Simulation summary

formula & space group & case & method & remark & result & expt. \\
\hline
HfPd8Al2 & Immm & (001) surface, 12.2 Å film & DFT (PBEsol) & - & D(E) averaged from about 0.2 eV below to about 0.2 eV above E$_F$ 0.329 states/eV per atom & - \\
Nb2RuCo & P4/mmm & - & HISS & - & D(E) averaged from about 0.2 eV below to about 0.2 eV above E$_F$ 0.831 states/eV per atom; ⟨v$_F$⟩ 5.474 10⁵ m/s & - \\
ZrW3CrN5 & R3m & on the lattice of ZrNb3CrN5 & r2SCAN meta-GGA & doubtful & D(E) averaged from about 0.2 eV below to about 0.2 eV above E$_F$ 0.327 states/eV per atom & - \\
PbCu2O3 & Cmmm & - & DFT-LDA & - & D(E) averaged from about 0.2 eV below to about 0.2 eV above E$_F$ 0.334 states/eV per atom & - \\
AlGaMn$_4$ & Cmmm & (100)-oriented surface, 7.8 Å slab & HSE06 hybrid DFT & - & D(E) averaged from about 0.2 eV below to about 0.2 eV above E$_F$ 0.307 states/eV per atom; max. atomic spin moment m$_s$ 3.908 μ_B & - \\
Al$_3$Cu$_2$ & P-3m1 & +0.8% (10-10) biaxial strain & DFT (PBEsol) & - & D(E) averaged from about 0.2 eV below to about 0.2 eV above E$_F$ 0.271 states/eV per atom; strain-induced change in total energy 1.013 meV per atom; avg. in-plane stress (+ = tension) 1.534 GPa & - \\
PdTi$_6$Sb$_2$ & P-62m & - & HSE06 hybrid DFT & - & D(E) averaged from about 0.2 eV below to about 0.2 eV above E$_F$ 0.543 states/eV per atom & - \\
SnTe & P3m1 & - & rev-vdW-DF2 & - & D(E) averaged from about 0.2 eV below to about 0.2 eV above E$_F$ 0.133 states/eV per atom; ⟨v$_F$⟩ 5.823 10⁵ m/s & - \\
NiCo$_3$Ti$_2$SiGe$_3$ & P1 & - & DFT (PBEsol) & - & D(E) averaged from about 0.2 eV below to about 0.2 eV above E$_F$ 0.760 states/eV per atom & - \\
ScRhIn5 & P4/mmm & +1% uniaxial strain along [100] & v2-sregTM & - & D(E) averaged from about 0.2 eV below to about 0.2 eV above E$_F$ 0.330 states/eV per atom & - \\
hcp Ni & P63/mmc & -3% biaxial strain in the (10-10) plane, other dimensions held & DFT (PBEsol) & - & D(E) averaged from about 0.2 eV below to about 0.2 eV above E$_F$ 1.917 states/eV per atom; ⟨v$_F$⟩ 1.993 10⁵ m/s; spin polarization near the Fermi level -82.67 %; max. atomic spin moment m$_s$ 0.579 μ_B; strain-induced change in total energy 33.94 meV per atom; avg. in-plane stress (+ = tension) -18.59 GPa & unstrained Ni (fcc, Fm-3m): ordered moment = 0.6 μB (for Ni, 0 K, neutron diffraction) \\
In$_2$Au$_5$Sb$_2$ & P-3m1 & (11-20)-oriented surface, 6.1 Å slab & HISS & - & D(E) averaged from about 0.2 eV below to about 0.2 eV above E$_F$ 0.301 states/eV per atom & - \\